Calculated properties

| Crystal | Space group | Theory | Remark | Result |
|---|---|---|---|---|
| ordered Sr0.25Ca0.75Te | Pm-3m | GGA-PBEsol | - | volume of the conventional unit cell 259.7 Å³; number of atoms in the cell 8 |
| Ti5MoZn4 | P4/mmm | r2SCAN meta-GGA | - | volume of the conventional unit cell 154.4 Å³; number of formula units Z 1 |
| Sr3PaTi2O9 | P-3m1 | r2SCAN meta-GGA | - | volume of the conventional unit cell (15 atoms) 203.7 Å³; volume per atom 13.58 Å³ |
| BiAl3Te6 | P1 | r2SCAN+rVV10 | - | volume of the conventional unit cell 2622 Å³; number of atoms in the cell 80 |
| LaCu2Au4 | Pnma | r2SCAN meta-GGA | - | volume of the conventional unit cell (Z = 8) 1034 Å³ |
| BeZn2SeTe2 | Imm2 | PET-OMAD-S+D3(BJ) (machine-learned potential) | - | volume of the conventional unit cell 277.1 Å³; number of formula units Z 2; volume per atom 23.09 Å³ |
| Pb2UTeO8 | P2_1/c | r2SCAN+rVV10 | - | volume of the conventional unit cell (Z = 2) 351.8 Å³ |
| KEuHfMoO6 | F-43m | PET-OMat-S (machine-learned potential) | - | volume of the conventional unit cell 538.2 Å³; number of atoms in the cell 40 |
| AgVI3 | R-3 | r2SCAN+rVV10 | - | volume of the conventional unit cell (hexagonal axes) 948.6 Å³; number of formula units Z 6; volume per atom 31.62 Å³ |
| TiN | P63/mmc | r2SCAN meta-GGA | - | volume of the conventional unit cell (4 atoms) 38.11 Å³ |
| Sr3Mg2Zn2 | Pbcm | r2SCAN meta-GGA | - | volume of the conventional unit cell 881.2 Å³; number of formula units Z 4 |
| SnPbSe2 | P4/mmm | GGA-PBE | - | volume of the conventional unit cell (Z = 1) 115.4 Å³ |
| CuGe2N3 | Cmc21 | GGA-PBE | - | volume of the conventional unit cell (Z = 4) 279.9 Å³; volume per atom 11.66 Å³ |
| CSi7 | P3m1 | WC | - | volume of the conventional unit cell 141.8 Å³; number of formula units Z 1 |
| Li2NbO3 | Immm | r2SCAN+rVV10 | - | volume of the conventional unit cell (12 atoms) 108.7 Å³; volume per atom 9.060 Å³ |
| CuHgO2 | C2/m | r2SCAN meta-GGA | doubtful | volume of the conventional unit cell 110.2 Å³; number of formula units Z 2 |
| Rb2Ga2As2O | C2/m | DFT-LDA | - | volume of the conventional unit cell 320.8 Å³; number of formula units Z 2 |
| Ir2Pd2CoNi3Si4 | Amm2 | SevenNet-0 (machine-learned potential) | - | volume of the conventional unit cell (24 atoms) 302.3 Å³ |
| C6Cl2N4S2 | P21/c | r2SCAN+D3(BJ)-ATM | - | volume of the conventional unit cell 430.5 Å³; number of formula units Z 2 |
| ScTe | P4/nmm | r2SCAN+rVV10 | - | volume of the conventional unit cell (Z = 2) 100.3 Å³ |
| chalcopyrite CdSiAs2 | I-42d | SevenNet-l3i5+D3(BJ) (machine-learned potential) | - | volume of the conventional unit cell 381.4 Å³; number of formula units Z 4; volume per atom 23.84 Å³ |
| BeSiO3 | Ama2 | r2SCAN0 | - | volume of the conventional unit cell (Z = 4) 239.6 Å³; volume per atom 11.98 Å³ |
| alpha-Ti3AlC2 | - | rVV10 | - | volume of the conventional unit cell 154.6 Å³; number of formula units Z 2; volume per atom 12.88 Å³ |
| Lu3YS6 | Fdd2 | r2SCAN meta-GGA | - | volume of the conventional unit cell 1958 Å³; number of atoms in the cell 80 |